LiYPb2 (space group P4/mmm) by r²SCAN → spectral width of the hyperbolic regime 0.00 eV, average interband dielectric loss factor ε″ over the 800–2500 nm band 40
CaPtH2 (space group R-3m) by PET-MAD-S 1.6 (machine-learned potential) → heat of formation -0.61 eV/atom
YP5O14 (space group C2/c), H interstitial, in the growth that favours it most by r²SCAN with HSE06 band edges → formation energy with the Fermi level at midgap 1.56 eV
Sc3SiS2 (space group Immm) by r²SCAN → free-carrier plasma frequency 4.2 eV, rms Fermi velocity √⟨v_F²⟩ 0.66 ×10⁶ m/s, density of states at the Fermi level for both spins 0.29 per eV per atom, electron–phonon mass-enhancement parameter λ 0.23, electron-phonon coupling parameter for transport 0.28, λ_tr-weighted median phonon energy 27 meV
Sc5Co2Au (space group Fmmm) by r²SCAN → cell parameter a 9.704 angstrom, lattice constant b 9.705 angstrom, lattice parameter c 12.84 angstrom
CrCuTe4 (space group P2/m) by MS0 → density of states N(E) averaged over approximately E_F ± 0.2 eV 0.256 states/eV per atom, spin polarisation of the electronic states near the Fermi level -41.27 %, maximum site-projected spin moment 2.983 μ_B
Ba3AlP3 (space group Cmce) by r²SCAN+rVV10 → magnetic moment per atom 0.00 μB per atom
GaAl(PO4)2 (space group C2) by r²SCAN → second-order elastic constant C11 40.7 GPa, second-order elastic constant C12 9.4 GPa, second-order elastic constant C13 1.1 GPa, second-order elastic constant C22 39.1 GPa, second-order elastic constant C23 0.8 GPa, second-order elastic constant C33 37.5 GPa